Computed values

Compound & Space group & System & Theory & Remark & Result \\
\hline
CrNb$_8$Mo$_7$O$_{32}$ & Fmmm & - & r²SCAN+U & - & volume 11.8 Å3/atom \\
Rb$_8$OBr$_3$Cl$_3$ & R-3m & - & r²SCAN+rVV10 & - & energy above the convex hull 27 meV/atom; E$_{coh}$ 3.11 eV atom⁻¹; ρ 2.97 g/cm³ \\
ScRu$_3$B$_4$ & Cmcm & - & r2SCAN meta-GGA & - & L* 77; CIE a* -1; CIE 1976 b* coordinate 2; C*$_{ab}$ 2 \\
stannite-type Cu$_2$CdSnTe$_4$ & - & Al$_{\mathrm{Sn}}$ center & r²SCAN+rVV10 with HSE06 band edges & - & (-/0) thermodynamic transition level above the valence band edge 0.04 eV; (-/0) thermodynamic transition level below the conduction band edge 0.67 eV \\
BaSi$_7$N$_{10}$ & Pc & - & r2SCAN meta-GGA & - & energy above the convex hull 0.0 meV/atom; E$_{coh}$ 5.93 eV atom⁻¹; ρ 3.69 g/cm³ \\
LaMg2GaGe & I4mm & - & r2SCAN meta-GGA & - & elastic shear modulus 41.6 GPa; Young modulus 102 GPa; Poisson coefficient 0.22; ρ 4.85 g/cm³; bulk modulus (K) 61.7 GPa; universal anisotropy 0.10 \\
Sr$_3$Al$_2$Ge$_2$ & Immm & - & r2SCAN meta-GGA & - & a-axis plasma energy 3.0 eV; b-axis plasma energy 2.6 eV; plasma energy along the c axis 0.73 eV \\
Sr2RhIrGe2 & Ibam & - & r²SCAN+rVV10 & - & Sr-site V$_{zz}$ -4.39 ×10²¹ V/m²; EFG asymmetry parameter η at the Sr site 0.01; magnitude of the Sr quadrupole coupling constant 32.4 MHz; max. NQR freq. (Sr) 5.40 MHz; Rh-site V$_{zz}$ -1.44 ×10²¹ V/m² \\
Sr$_3$NiSb$_2$O$_9$ & P-3m1 & - & HSE06 hybrid DFT & - & largest on-site spin moment 1.744 μB \\
BaAg$_5$In$_2$ & Immm & - & r2SCAN meta-GGA & - & free-carrier plasma frequency 4.88 eV; v$_F$,rms 7.21 ×10⁵ m/s; product of resistivity and mean free path 15.8 ×10⁻¹⁶ Ω m²; minimum plasma frequency 4.33 eV; maximum plasma energy ħω_p 5.45 eV; ρ$_{0λ}$ along the best axis 12.9 ×10⁻¹⁶ Ω m² \\
KMnPu$_2$Se$_4$ & Cmcm & - & r²SCAN+rVV10 & - & total DOS at the Fermi energy calculated with SOC 0.63 per eV per atom \\
ordered Cd$_{0.5}$Zn$_{0.5}$Se & Cm & Zn$_{\mathrm{Cd}}$ center, 2a position (0, 0, 0), optimal growth conditions for forming this defect & r²SCAN+rVV10 with HSE06 band edges & - & formation energy (charge 0, Fermi level at VBM) 0.02 eV \\
Ni3Pt2Sn4 & P3m1 & - & r2SCAN meta-GGA & metallic, and in good metals electrons carry most of the heat & B/G ratio 2.49; longitudinal sound velocity 4.42 km s⁻¹; S-wave velocity V$_S$ 2.26 km s⁻¹; Debye sound velocity v$_D$ 2.53 km s⁻¹; T$_D$ 291 K; amorphous limit of the lattice thermal conductivity 0.74 W/(m K) \\
Sr$_3$Sc$_2$O$_5$Se & P4/mmm & - & r²SCAN shifted to the HSE06 gap & - & photon energy at which the direct absorption coefficient reaches 1 μm⁻¹ 4.49 eV; calculated absorption onset energy minus bandgap 0.27 eV; photon energy at which the direct absorption coefficient reaches 10 μm⁻¹ 5.08 eV; α$_{direct}$ at λ = 589 nm 0.00 per μm; ideal solar cell efficiency η (thickness L = 0.5 μm, direct absorption) 0.0 % \\
Ga$_2$NP & P-4m2 & - & r2SCAN meta-GGA & - & E$_f$ -0.38 eV atom⁻¹ \\
B11 TiAg & P4/nmm & Au substituting for Ti, 1 in 16 & DFT (PBEsol) & - & substitution energy E$_{sub}$ 0.18 eV \\
YPd$_2$F$_{11}$ & I4/mcm & - & r2SCAN meta-GGA & - & energy above the convex hull 52 meV/atom; E$_{coh}$ 3.80 eV atom⁻¹; ρ 4.44 g/cm³ \\
Sr2NbO3N & Cmcm & - & r2SCAN meta-GGA & - & C$_{11}$ 238 GPa; C$_{12}$ 96.8 GPa; C$_{13}$ 84.9 GPa; C$_{22}$ 213 GPa; C$_{23}$ 71.8 GPa; C$_{33}$ 239 GPa \\
Ag2AuSbTe4 & I-42m & - & PET-OMAD-S (machine-learned potential) & - & lowest q = 0 optical phonon frequency ν$_{opt}$ (minus sign if imaginary) 20.34 cm^-1 \\
Sr$_3$La$_3$ScSe$_8$ & R-3m & - & r²SCAN+rVV10 & - & magnitude of the La quadrupole coupling constant 17.2 MHz; max. NQR freq. (La) 3.64 MHz; Sc-site V$_{zz}$ -0.40 ×10²¹ V/m²; EFG asymmetry parameter η at the Sc site 0.00; magnitude of the Sc quadrupole coupling constant 2.11 MHz; max. NQR freq. (Sc) 0.452 MHz \\
PtWSe$_4$ & R-3m & - & r²SCAN+rVV10 & - & unit cell dimension a 3.538 angstrom; c lattice constant 36.70 angstrom; ρ 8.703 g/cm³; average nearest-neighbor distance 2.529 angstrom \\
CaHgCdF$_6$ & P4$_2$nm & - & r²SCAN shifted to the HSE06 gap & - & n(E ⊥ c) at 589 nm 1.54; refractive index n$_c$ at 589 nm 1.57 \\
CsNaRuCl$_6$ & C2 & - & r²SCAN+rVV10 & - & Cs-site V$_{zz}$ -5.97 ×10²¹ V/m²; EFG asymmetry parameter η at the Cs site 0.40; magnitude of the Cs quadrupole coupling constant 0.495 MHz; max. NQR freq. (Cs) 0.104 MHz; Na-site V$_{zz}$ -0.50 ×10²¹ V/m²; EFG asymmetry parameter η at the Na site 0.74 \\
KRbTl$_2$O$_2$ & Cm & - & DFT (PBEsol) & - & lowest q = 0 optical phonon frequency ν$_{opt}$ (minus sign if imaginary) 49.61 cm^-1; average high-frequency dielectric constant 5.111; directionally averaged long-wavelength refractive index 2.261 \\
ThPtSn & F-43m & - & r2SCAN meta-GGA & - & Th phonon band center 108 cm^-1; Pt phonon band center 84 cm^-1; Sn phonon band center 122 cm^-1 \\
Sc2CoAu & P4/mmm & - & r2SCAN meta-GGA & - & magnetization 0.19 T; degree of spin polarisation at the Fermi energy 39 % \\
YIn$_3$Te$_4$ & R-3m & - & r²SCAN+rVV10 & - & free-carrier plasma frequency 1.74 eV; v$_F$,rms 4.36 ×10⁵ m/s; product of resistivity and mean free path 74.6 ×10⁻¹⁶ Ω m²; minimum plasma frequency 1.00 eV; maximum plasma energy ħω_p 2.01 eV; ρ$_{0λ}$ along the best axis 57.7 ×10⁻¹⁶ Ω m² \\
GaP(110) (F-43m)/Si$_3$Ge(112) (P-4m2) [diamond structure (110)] heterojunction, fit 3 & - & - & HSE06 hybrid DFT & this method missed its lab check & valence band offset ΔE$_v$ (positive if lower in the substrate) -0.68 eV; conduction band offset ΔE$_c$ (positive if lower in the substrate) 0.70 eV \\
Ta$_2$Rh$_3$Pd$_3$ & Pmmm & - & r2SCAN meta-GGA & - & Fermi-level density of states 0.46 per eV per atom \\
In$_7$P$_6$Sb & R3m & [1-100], [11-20] shear strain component = +4.5% & r2SCAN meta-GGA & - & strain energy 5.575 meV/atom; shearing stress (τ) 1.512 GPa \\
P-4m2 AlInAs2(001) [zincblende (100)] on P4/nmm LaSF(101), fit 3 & - & - & r²SCAN+rVV10 with HSE06 band edges & - & valence band offset ΔE$_v$ (positive if lower in the substrate) 1.82 eV; conduction band offset ΔE$_c$ (positive if lower in the substrate) 0.868 eV \\
RbLaMo2O8 & P4/nnc & at 600 K & r2SCAN meta-GGA & - & a-axis lattice thermal conductivity of a single 100 nm grain 1.0 W/(m K); lattice thermal conductivity along the b axis within a single 100 nm grain 1.0 W/(m K); intragrain lattice thermal conductivity along c for a grain size of 100 nm 1.2 W/(m K) \\